formula & symmetry & method & result \\
\hline
orthorhombic AsAu₂SbSr₂ & Pmmn, No. 59 & HSE06 with spin-orbit coupling & HSE06+SOC band gap 0.00 eV; signed inversion gap at the HSE06 level (positive if normal, negative if inverted) -0.28 eV \\
orthorhombic AsIrTi & Pnma, No. 62 & HSE06 with spin-orbit coupling & HSE06+SOC band gap 0.00 eV; signed inversion gap at the HSE06 level (positive if normal, negative if inverted) -0.52 eV \\
rhombohedral Sb₂SnTe₄ & R3̄m, No. 166 & HSE06 with spin-orbit coupling & HSE06+SOC band gap 0.12 eV; signed inversion gap at the HSE06 level (positive if normal, negative if inverted) -0.12 eV; topological bandgap Eg,topo (HSE06) 0.12 eV \\